Computed values

Y₄Ga₂O (space group #139) was studied in r2SCAN, where its per-atom electron population of the occupied O(2p) states equals 4.8 and its normalized first moment of the occupied O 2p projected density of states about EF equals -6.33 eV.

The silicon self-interstitial in α-SrSiO₃ (space group #15) was studied in r2SCAN with HSE06 band edges (remark: further charges may be stable), where its E(4+/2+) - E_VBM equals 2.62 eV, its E_CBM - E(4+/2+) equals 3.79 eV, its E(2+/+) - E_VBM equals 4.44 eV, its E_CBM - E(2+/+) equals 1.98 eV, its E(+/0) - E_VBM equals 4.80 eV and its donor ionization energy (+/0) equals 1.62 eV.

Within r2SCAN+rVV10, Cs₂LiInP₂ (space group #72) is found to have an average QTAIM atomic volume of Cs of 37.1 Å3, an average QTAIM atomic volume of Li of 4.1 Å3, an average QTAIM atomic volume of In of 19.9 Å3 and an average QTAIM atomic volume of P of 37.0 Å3.

As on Se's site in Zn2Al2Se5 (space group Cmc21) was studied in the study of a defect in DD-RSH-CAM (with r2SCAN's lattice and size correction), where its depth of the defect donor level below the conduction band edge (DD-RSH-CAM functional) equals 2.64 eV, its DD-RSH-CAM acceptor transition level of the defect relative to the valence band maximum equals 0.68 eV and its distance of the deepest charge transition level from the closer band edge, calculated with DD-RSH-CAM equals 0.68 eV.

CoRu₃Sb₉Te₃ (space group #148) was studied in r2SCAN, where its elastic shear modulus equals 64 GPa and its elastic modulus equals 158 GPa.

Within r2SCAN, ordered Zr₀.₈Ti₀.₂Rh (space group #123) is found to have a volume-normalized absorption cross section of a small nanosphere in water (400–700 nm) of 15 μm²/μm³ and a volume-normalized absorption cross section of a small nanosphere in water (700–1350 nm) of 6.2 μm²/μm³.

GdMgZn2 (space group Fm-3m) was studied in r2SCAN, where its reflectance at 450 nm equals 49 %, its reflectance at 550 nm equals 56 %, its reflectance at 633 nm equals 54 % and its reflectance at 650 nm equals 52 %.

Within r2SCAN, Ba₃AsClBr₂ (space group #123) is found to have a formation energy per atom of -2.3 eV atom⁻¹.

Sc3GaN (space group Pm-3m) was studied in r2SCAN, where its formation energy per atom equals -1.3 eV atom⁻¹.

Sr₂IrAuN (space group #123) was studied in r2SCAN, where its unscreened Drude plasma frequency ħω_p equals 4.98 eV, its lowest of the three principal unscreened plasma energies equals 3.48 eV, its energy of the lowest plasmon mode equals 8.75 eV, its LSPR quality factor −ε′/ε″ (λ = 633 nm) equals 0.14 and its total solar absorptance of an opaque surface equals 49 %.

LaPd6In (space group P4/mmm) was studied in r2SCAN, where its unscreened Drude plasma frequency ħω_p equals 3.14 eV, its energy of the lowest plasmon mode equals 9.76 eV, its total solar absorptance of an opaque surface equals 44 %, its visible transmittance T_vis at a film thickness of 10 nm equals 19 %, its spectral extent of optical hyperbolicity equals 0.00 eV and its mean interband ε″ (800–2500 nm) equals 30.

Ti₃RePd₁₀Cu₂ (space group #47) was studied in SevenNet-l3i5 (machine-learned potential), where its shear modulus (VRH average) equals 51.66 GPa, its Young's modulus (Voigt–Reuss–Hill average) equals 140.8 GPa, its highest Gamma-point phonon wavenumber of the calculated cell equals 239.7 cm^-1, its excess enthalpy over a mechanical mixture of I4/mmm Ti₂Pd₅Cu and I4/mmm Re₂Pd₅Cu equals -9.952 meV per atom, its VRH Poisson's ratio equals 0.363 and its polycrystalline P-wave velocity equals 4.759 km/s.

Within rVV10, BiTeH (space group #2) is found to have a crystal density of 6.225 g cm⁻³, a mean nearest-neighbor separation of 2.345 Å, a unit cell dimension a of 4.336 Å, a b-axis length of 4.337 Å, a cell length c of 9.584 Å and an avg. NN distance at the Bi site (4 neighbors) of 3.157 Å.

Within r2SCAN, CuAu-ordered CuAlS₂ is found to have a magnitude of e²qQ/h at the Al site of 2.22 MHz, a highest NQR transition frequency for Al of 0.666 MHz, a main component Vzz of the EFG tensor at S of -4.86 ×10²¹ V/m², a sulfur electric field gradient (EFG) asymmetry parameter of 0.82, a magnitude of e²qQ/h at the S site of 8.15 MHz and a highest NQR transition frequency for S of 4.51 MHz.

NaTlAs₂O₆ (space group #15) was studied in r2SCAN, where its atomic volume equals 16 Å³ per atom.

TiFe2Co (space group F-43m) was studied in r2SCAN, where its imaginary part of the interband dielectric function at 0.5 eV equals 40, its imaginary part of the interband dielectric function at 0.75 eV equals 25, its imaginary part of the interband dielectric function at 1 eV equals 35, its imaginary part of the interband dielectric function at 1.25 eV equals 33, its imaginary part of the interband dielectric function at 1.5 eV equals 24 and its imaginary part of the interband dielectric function at 2 eV equals 26.

CuSc₆S₄ (space group #63) was studied in r2SCAN, where its reflectance at 450 nm equals 33 %, its reflectance at 550 nm equals 46 %, its reflectance at 633 nm equals 56 % and its reflectance at 650 nm equals 57 %.

Within r2SCAN+rVV10, La₃Au₃Bi₄ (space group #220) (at 300 K) is found to have a wavenumber below which modes carry 50% of the heat in a polycrystal with 100 nm grains of 30 cm^-1 and a wavenumber below which modes carry 90% of the heat in a polycrystal with 100 nm grains of 73 cm^-1.

V₆AuSn (space group #200) was studied in r2SCAN, where its imaginary part of the interband dielectric function at 3 eV equals 18 and its imaginary part of the interband dielectric function at 5 eV equals 7.7.

Within PET-OMat-S (machine-learned potential), TaNbNi4Al6 (space group I4/mmm) is found to have a formation energy per atom of -0.5 eV atom⁻¹.

LiBaInF₆ (space group #163) was studied in r2SCAN, where its formation energy per atom equals -3.4 eV atom⁻¹.

Within r2SCAN, half-Heusler NbFeSb (111) (top layer Sb, then Fe and, on the other side, top layer Nb, then Fe) is found to have a mean surface excess energy per unit area of 2.06 J/m^2 and a mean direction-averaged surface stress (tensile positive) of 2.0 N/m.

Ba₃F₈ (space group #8) was studied in HSE06, where its calculated band-gap energy equals 3.2 eV.

Cs₂DyCl₅ (001) (space group #62) (top layer Cs, then Cl and 2 Cl, from the bulk band edges) was studied in r2SCAN+rVV10 (remark: 4f levels left out), where its surface ionization energy equals 6.6 eV.